First-principles data

beta-gallium oxide, Al–O defect pair (Al_Ga–O_i) by HSE06 -> (0/+1) defect level above the top of the valence band 1.46 eV, (0/+1) defect level below the bottom of the conduction band 2.72 eV, (−2/0) defect level above the top of the valence band 3.26 eV, (−2/0) defect level below the bottom of the conduction band 0.93 eV